Calculated properties

YPt2Ga [P6_3/mmc, hexagonal]; r²SCAN; bulk modulus B: 141 GPa
BiZn2Mn2GaTe4 [R3m, rhombohedral]; r²SCAN+rVV10; bulk modulus B: 46 GPa